Simulation summary

Li10SrGe6O18 (P1) | DFT (r2SCAN) | magnetic moment per formula unit 0.00 μB
LuCo2Tl (#51) | DFT (r2SCAN) | magnetic moment per formula unit 0.00 μB
In15GaTe8S16 (#8) | HSEsol | magnetic moment per formula unit 0.00 μB
L10 NiPt (#123) | rSCAN | magnetic moment per formula unit 1.28 μB
BaNbO3 (#63) | r2SCAN+rVV10 | magnetic moment per formula unit 0.00 μB
HfSb2 (#129) | DFT (r2SCAN) | magnetic moment per formula unit 0.00 μB
Zr3Al2N2 (#166) | DFT (r2SCAN) | magnetic moment per formula unit 0.00 μB
Cs3Ba2Be3F13 (#176) | DFT (r2SCAN) | magnetic moment per formula unit 0.00 μB